{"compound": "Gd₂OSeF₂", "space_group": "P6₃/m, No. 176", "system": "at 600 K", "method": "r2SCAN", "a-axis lattice thermal conductivity of a single 100 nm grain [W/mK]": 0.97, "lattice thermal conductivity κ_L of an individual 100 nm crystallite along the b axis [W/mK]": 0.97, "c-axis κ_ph within one 100 nm crystallite [W/mK]": 2.6}
{"compound": "pyrochlore Y2Ge2O7", "space_group": "Fd-3m", "system": "O 1s core level, reference: IrO2, in space group 136", "method": "r2SCAN", "BE relative to the VBM [eV]": 528.23, "XPS binding energy shift [eV]": -1.77, "initial-state contribution to the binding energy shift [eV]": -3.53, "core-hole screening contribution to the binding energy shift [eV]": 1.76}
{"compound": "Ga₂Mg₂SeS₄", "space_group": "P3̄m1, No. 164", "system": "Mg vacancy", "method": "r2SCAN+rVV10 with HSE06 band edges", "number of unpaired electrons in the +2 charge state": 0.00, "number of unpaired electrons in the 0 charge state": 0.00, "number of unpaired electrons in the -1 charge state": 1, "number of unpaired electrons in the -2 charge state": 0.00}
{"compound": "SrBiO3", "space_group": "C2/m", "system": "holes", "method": "r2SCAN with spin–orbit coupling", "remark": "The undoped crystal's own electrons and holes change the coefficient by 10 μV/K or more up to 10¹⁸ per cm³ at 600 K and up to 10¹⁹ at 900 K, and the second set's often at heavier doping and lower temperature too. Those values, of which some even have their sign reversed, hang on the gap, and on giving electrons and holes the same relaxation time. r2SCAN usually makes a gap too narrow. HSE06 gives these bands a gap of 0.97 eV", "S (900 K, doping 1e+18 cm⁻³) [μV K⁻¹]": -89, "S (900 K, doping 1e+19 cm⁻³) [μV K⁻¹]": 242, "S (900 K, doping 1e+20 cm⁻³) [μV K⁻¹]": 336, "S (900 K, doping 1e+21 cm⁻³) [μV K⁻¹]": 146}
{"compound": "C₂₀H₁₆Cl₂N₄O₈Pt", "space_group": "P1̄, No. 2", "method": "r2SCAN with spin–orbit coupling", "hole-band spin splitting [meV]": 0.00, "spin-splitting parameter α of the valence band [eV Å]": 0.00, "spin-orbit-induced spin splitting in the conduction band [meV]": 0.00, "conduction-band spin-splitting constant α [eV Å]": 0.00}
{"compound": "silicon ditelluride", "space_group": "P2₁/c, No. 14", "system": "CB electrons", "method": "r2SCAN with spin–orbit coupling", "remark": "The undoped crystal's own electrons and holes change the coefficient by 10 μV/K or more up to 10¹⁸ per cm³ at 900 K, and the second set's often at heavier doping and lower temperature too. Those values hang on the gap, and on giving electrons and holes the same relaxation time. r2SCAN usually makes a gap too narrow. HSE06 gives these bands a gap of 1.17 eV", "S (300 K, doping 1e+18 cm⁻³) [μV K⁻¹]": -459, "S (300 K, doping 1e+19 cm⁻³) [μV K⁻¹]": -265, "S (300 K, doping 1e+20 cm⁻³) [μV K⁻¹]": -100, "S (300 K, doping 1e+21 cm⁻³) [μV K⁻¹]": -30}
{"compound": "Al₆Sr₁₃Si₈O", "space_group": "C2/m, No. 12", "system": "neutral Sr vacancy, site 2a at 0 0 0, Sr-rich", "method": "r2SCAN", "formation energy [eV]": 2.59}
{"compound": "Co4Si", "space_group": "I4/m", "method": "r2SCAN", "interband ε_2 at 0.5 eV": 79, "interband ε_2 at 0.75 eV": 36, "interband ε_2 at 1 eV": 29, "interband ε_2 at 1.25 eV": 27, "interband ε_2 at 1.5 eV": 23, "interband ε_2 at 2 eV": 18}
{"compound": "YScO₃/Ba₀.₅Pb₀.₅Ti₀.₅Ge₀.₅O₃ heterojunction, pseudomorphic on Ba₀.₅Pb₀.₅Ti₀.₅Ge₀.₅O₃(001)", "method": "a dielectric-dependent hybrid with spin–orbit coupling", "ΔE_v (first layer relative to the second layer) [eV]": -0.677, "calculated band gap E_g of the first layer [eV]": 6.783, "calculated band gap E_g of the second layer [eV]": 3.446}
{"compound": "intermetallic SrCu₃Ga", "space_group": "Imma, No. 74", "method": "r2SCAN", "enthalpy of formation [eV per atom]": -0.15}
{"compound": "MnPd₈Sb₂ (manganese palladium antimonide)", "space_group": "Imm2, No. 44", "method": "r2SCAN", "absolute local spin moment on Mn including SOC [μB]": 4.29}
{"compound": "ordered CrSn₀.₅Ge₀.₅O₄", "space_group": "C2/m, No. 12", "method": "r2SCAN+U", "calculated E_gap [eV]": 0.18}